PtCu2Al [F-43m]
functional: vdW-DF-C09
unit cell volume (16 atoms): 208.6 Å³